Simulation summary

With PET-MAD-S 1.6 (machine-learned potential), we obtain for F6PdTl2 (Fm-3m) (-2.25% [110] uniaxial strain, lateral dimensions fixed) a strain energy Es of 1.038 meV atom⁻¹ and a σ_uniaxial (tensile > 0) of -0.865 GPa.
With r2SCAN+rVV10, we obtain for silver antimony sulfide (Pnma) (300 K) a median phonon group velocity (heat-carrying modes, minimum-κ direction) of 1.0 km s⁻¹ and a median phonon lifetime (heat-carrying modes, minimum-κ direction) of 5.6 ps.
With LDA, we obtain for Rh_Co in Co2La (Fd-3m) (25% Rh-doped) a DOS near EF (about ±0.4 eV) of 1.176 states/eV per atom, a spin polarisation of the electronic states near the Fermi level of -38.48 %, a net spin magnetic moment per cell of 1.556 μ_B and a largest on-site spin moment of 0.634 μ_B.
Calculations on a (010)-oriented La2Pd2RhSn3Y surface (Amm2) (13.1 Å thin film) with PBEsol yield a vacuum work function of 2.78 eV.
With r2SCAN, we obtain for Pd6PtAg (Fm-3m) a mean atoms-in-molecules (AIM) basin volume for Pd of 15.0 Å^3, a mean atoms-in-molecules (AIM) basin volume for Pt of 17.3 Å^3 and a mean atoms-in-molecules (AIM) basin volume for Ag of 14.5 Å^3.
With r2SCAN, we obtain for Mg3RuPt12 (P4/mmm) a formation energy from the elements of -0.47 eV per atom.
With r2SCAN, we obtain for CuO10U3 (P-1) a magnetization M of 0.00 μB/atom.
Calculations on GeNb2Zr (Cmcm) with r2SCAN yield an ε′(633 nm) of -2.7 and an Im(ε) at 633 nm of 23.
With r2SCAN, we obtain for Zr4Zn2O (C2/m) a superconducting gap parameter Δ of 0.99 meV, a superconducting gap spread of 47 %, a λL of 73 nm, a coherence length of 37 nm, an electronic specific heat coefficient γ including electron-phonon enhancement of 26 mJ/(K² mol of formula units) and a total density of states at EF (spin up + spin down) of 0.88 per eV per atom.
With PBEsol, we obtain for δ-Al3Pd2 (under an applied pressure of 3 GPa) an average volume per atom of 15.5 Å3/atom.
Calculations on Co2MnTe3 (P2_1/m) with r2SCAN+rVV10 yield a mean Bader charge on cobalt atoms of 0.11 e, a mean Bader charge on manganese atoms of 0.84 e and a mean Bader charge on tellurium atoms of -0.36 e.
Calculations on Na4PrPu3S8 (R-3m) with r2SCAN yield an average volume per atom of 24.1 Å3/atom.